DFT results

According to HSE06, harmonic, at constant volume, Ca₃P₂Pt (No. 62) has a lattice heat capacity at 298 K from HSE06 harmonic phonons of 139.8 J/(mol K).